## Ca₂MoInN in P4/mmm
PET-OMat-S (machine-learned potential) results
lowest zone-center optical phonon frequency (negative if imaginary): 17.82 cm-1

## Nb2GaC MAX phase in P63/mmc
r²SCAN results
lowest zone-center optical phonon frequency (negative if imaginary): 83.15 cm-1